Calculated properties

Q: What does MACE-MPA-0 (machine-learned potential) give for Zr2CuGe in P4/mmm?
A: The lowest zone-centre optic mode frequency (negative when imaginary) is -39.82 cm-1.

Task: estimate the DFT (r2SCAN) result for CaBiIrO₆ in P-31c, #163.
Answer: unsigned on-site spin magnetic moment (Ir, w/ SOC) 0.62 μ_B

Task: estimate the hybrid DFT (HSE06) result for the (001) surface of KPrF4 in Pnma (ending in K over F, from the bulk band edges) (remark: 4f levels left out).
Answer: surface electron affinity -1.20 eV

Task: estimate the r2SCAN+rVV10 result for Na2PbGeCl6 in R3.
Answer: formation energy relative to the convex hull 49 meV atom⁻¹, cohesive energy of the solid 3.27 eV/atom, density 3.31 g/cm^3 and formation energy per atom including spin-orbit coupling -1.507 eV/atom

Q: What does DFT (r2SCAN) give for Mn₃VS₆ in R3, #146?
A: The cell volume per atom is 17.8 Å³ per atom.

Q: What does r2SCAN+U give for ferrous sulfate in Pnma, #62?
A: The average electron effective mass is 32.00 m0.

Task: estimate the DFT (r2SCAN) result for Ti2Ir2Cu2GaAl in P-4m2.
Answer: number of electrons in occupied 4s states per Ga atom 1.2, E_F-referenced center of mass of the occupied Ga 4s partial DOS -7.67 eV, number of electrons in occupied 4p states per Ga atom 2.7, E_F-referenced center of mass of the occupied Ga 4p partial DOS -3.89 eV, number of electrons in occupied 3p states per Al atom 2.6 and E_F-referenced center of mass of the occupied Al 3p partial DOS -3.87 eV

Q: What does DFT (r2SCAN) give for Rb₆Si₁₀O₂₃ in Amm2, #38?
A: The average Bader volume per Rb atom is 27.7 Å^3, the average Bader volume per Si atom is 2.8 Å^3 and the average Bader volume per O atom is 18.5 Å^3.

Q: What does hybrid DFT (HSE06) give for MgGaAlTe2Se2 in P1?
A: The ε_∞ is 6.19, the refractive index (RI) is 2.49, the optical birefringence is 0.087, the reflectivity below the band gap is 0.182 and the electronic polarizability is 30.2 Å³ per formula unit.

Task: estimate the DFT-LDA result for TlIrS2 in P63/mmc.
Answer: bulk modulus B_0 82 GPa

Task: estimate the Stillinger-Weber (force field) result for Zn₅CdS₂Se₄ in P1, #1.
Answer: cell volume per atom 22.6 Å³ per atom

Task: estimate the r2SCAN+rVV10 result for Ca2In2Se5 in P-3m1.
Answer: magnetization M 0.00 μ_B/atom

Task: estimate the hybrid DFT (HSE06) result for KGdBeSe₃ in Cmcm, #63.
Answer: theoretical lowest direct bandgap 3.03 eV

Task: estimate the DFT (r2SCAN) result for Ag24MnP24S23 in P1.
Answer: formation energy per atom -0.14 eV/atom

Q: What does hybrid DFT (HSE06) give for CuAu₂In in P4/mmm, #123 (remark: doubtful: it includes the strain energy of another functional's geometry)?
A: The formation energy per atom is -0.14 eV/atom.

Task: estimate the DFT (r2SCAN) result for Mg₂SbO₂(AsO₄) in Cmcm, #63.
Answer: α_e 4.44, electron polaron binding energy 218 meV, dimensionless Fröhlich hole–phonon coupling constant 7.74 and mean longitudinal optical phonon energy 46 meV

Task: estimate the DFT (r2SCAN) result for Sc₂AlC MAX phase.
Answer: formation energy per atom -0.57 eV/atom

Q: What does DFT (r2SCAN) give for TiTa2V2B6 in Cmmm?
A: The principal component of the electric field gradient at the titanium site is 1.42 ×10²¹ V/m², the EFG asymmetry parameter η at the Ti site is 0.32, the modulus of the titanium nuclear quadrupole coupling e²Qq/h is 8.50 MHz, the highest ν_NQR(Ti) is 1.80 MHz, the principal component of the electric field gradient at the tantalum site is 6.99 ×10²¹ V/m² and the EFG asymmetry parameter η at the Ta site is 0.16.

Q: What does DFT (r2SCAN) give for SrSO3 in P21/m?
A: The vibrational free energy F_vib at T = 50 K is 73 meV atom⁻¹, the vibrational free energy F_vib at T = 100 K is 71 meV atom⁻¹, the vibrational free energy F_vib at T = 200 K is 60 meV atom⁻¹, the vibrational free energy F_vib at T = 298 K is 41 meV atom⁻¹, the vibrational free energy F_vib at T = 600 K is -51 meV atom⁻¹ and the vibrational free energy F_vib at T = 1000 K is -228 meV atom⁻¹.

Q: What does DFT (r2SCAN) give for SrMgAu₄Al₂ in R-3m, #166?
A: The real relative permittivity (n² − k²) at 633 nm is -14 and the Im(ε) at 633 nm is 15.

Task: estimate the DFT (r2SCAN) result for Mg₄Pd₁₅Zn in P4/mmm, #123.
Answer: λ_dip (reflectance) 620 nm and reflectance R(λ_dip) 57 %

Q: What does HSE06 + SOC give for RhB in P63/mmc?
A: The intrinsic electrical conductivity in the a direction divided by the relaxation time at 300 K is 440 ×10¹⁸ per Ω m s, the intrinsic electrical conductivity in the a direction divided by the relaxation time at 600 K is 440 ×10¹⁸ per Ω m s, the intrinsic electrical conductivity in the a direction divided by the relaxation time at 900 K is 440 ×10¹⁸ per Ω m s, the intrinsic c-axis conductivity normalised by the relaxation time τ at 300 K is 640 ×10¹⁸ per Ω m s, the intrinsic c-axis conductivity normalised by the relaxation time τ at 600 K is 640 ×10¹⁸ per Ω m s and the intrinsic c-axis conductivity normalised by the relaxation time τ at 900 K is 630 ×10¹⁸ per Ω m s.

Q: What does r2SCAN+rVV10 give for glassy Te₇₂Ge₂₀Se₈ (remark: a learned potential made the glass; this method failed its lab check; its conductivities tend to be low)?
A: The Allen–Feldman thermal conductivity κ_AF at T = 600 K is 0.129 W/(m K).

Q: What does DFT (r2SCAN) give for CrAl₃ in Pm-3m, #221?
A: The formation energy per atom is -0.17 eV/atom.
Experimentally, CrAl3 (phase not stated) has a formation enthalpy of -12 kcal/mol (298 K).